Calculated properties

compound, symmetry, functional, remark, result
Mn3RhPd2, C2/m, r²SCAN, the magnetic order is undecided, total magnetization 0.00 μB per formula unit
Sr5Y2Mn2O10, R-3m, r2SCAN+U, -, magnetic moment per formula unit 0.00 μB